First-principles data

rVV10 gives hexagonal rhenium diboride a volume of the unit cell of 55.92 Å³, a number of formula units Z of 2 and a volume per atom of 9.320 Å³.

mBEEF predicts that Hg2Ge2P3As (C2) has a conventional cell volume of 365.1 Å³, a number of atoms in the cell of 16 and a volume per atom of 22.82 Å³.

r2SCAN gives CuAu-type NaBi a conventional cell volume (2 atoms) of 56.72 Å³ and a volume per atom of 28.36 Å³.

rigid-ion Morse (force field) gives BaSrZr2O6 (Imm2) a unit cell volume of 290.5 Å³ and a number of formula units Z of 2.

HSE06 gives YN (yttrium nitride) (P63/mmc) a unit cell volume of 68.02 Å³, a number of atoms in the cell of 4 and a volume per atom of 17.00 Å³.

PET-OMat-S (machine-learned potential) predicts that WCo3Si8 (Cmmm) has a unit-cell volume of 333.5 Å³ and a number of formula units Z of 2.

r2SCAN gives Fe2PdAu (Pmma) a unit-cell volume of 114.6 Å³ and a number of atoms in the cell of 8.

r2SCAN predicts that TlAgSb2Te4 (R-3m) has a unit cell volume (hexagonal axes) of 749.3 Å³ and a number of formula units Z of 3.

r2SCAN+U gives GaCrO3 (C2/c) a unit-cell volume (Z = 8) of 421.6 Å³.

r2SCAN predicts that Sc8Ge3Te4S (R-3m) has a unit-cell volume (hexagonal axes) of 1098 Å³ and a number of formula units Z of 3.

HSE06 predicts that Ba3Pd2O4Br2 (I4/mmm) has a cell volume V (Z = 2) of 455.0 Å³ and a volume per atom of 20.68 Å³.

HSE06+D3 gives NaTaBr6 (C2/m) a unit-cell volume of 522.6 Å³ and a number of atoms in the cell of 16.

HSE06 predicts that NaLiTe (P42/mmc) has a unit cell volume of 168.2 Å³, a number of formula units Z of 2 and a volume per atom of 28.03 Å³.

HSE06 gives CdZnAs4 (P21/c) a conventional cell volume of 613.0 Å³, a number of formula units Z of 4 and a volume per atom of 25.54 Å³.

PBEsol gives Mg3ZnGe4Te12 (Pm) a volume of the conventional unit cell of 576.9 Å³, a number of atoms in the cell of 20 and a volume per atom of 28.85 Å³.

r2SCAN predicts that HfNi2Si2 (P4/nmm) has a cell volume V (Z = 2) of 132.9 Å³.